First-principles data

| crystal | symmetry | case | functional | calculated bandgap energy [eV] |
|---|---|---|---|---|
| BiZr4Te3 | #59 | - | HSE | 0.00 |
| MgCd2C3N6 | C2/m | - | HSE | 3.72 |
| Ni2Ge | P63/mmc | -2% biaxial strain in the (0001) plane | HSE | 0.00 |
| CdZn2S3 | Cc | - | TASK | 3.27 |
| Be2SnSiAs4 | #82 | - | HSE | 1.31 |
| C4H3N3 | Pc | +3% uniaxial strain along [001] | HSE06+D3 | 5.45 |
| Zr2Ag3Au2 | #65 | - | r²SCAN | 0.00 |
| Al2Se5 | #87 | - | GW (G0W0 from HSE06) | 2.79 |
| In3Ga3AsN5 | Pm | - | HSE | 1.15 |
| Sc3CrO6 | #148 | - | HSE | 5.02 |
| RbTl2USe4 | P2/m | - | r2SCAN+rVV10 | 0.43 |
| CoGa2Al6 | #71 | - | r²SCAN | 0.00 |
| Fr2Rh3S4 | #69 | - | HSE | 1.27 |
| Ru2MnSn | #139 | - | r²SCAN | 0.00 |
| CsPO3 (cesium metaphosphate) | #14 | - | evGW0 | 9.22 |
| Ag2CdSiS3Se | Cm | (010) surface, 15.7 Å film | r²SCAN | 1.67 |
| Fe2OF3 | #8 | - | HSE | 1.56 |
| MgZnHg2Te4 | #121 | - | TPSSh | 1.05 |
| Sr2CaPtO6 | P21/c | - | r²SCAN | 0.00 |
| CsBi | #14 | - | HSE | 0.71 |
| ScRu2P2 | #139 | - | r2SCAN-L | 0.00 |
| Rb2CrAgH6 | #164 | - | HSE | 3.11 |
| Ba2PuHfN4 | #99 | - | r²SCAN | 0.26 |
| NbPdGe | #107 | - | HSE | 0.00 |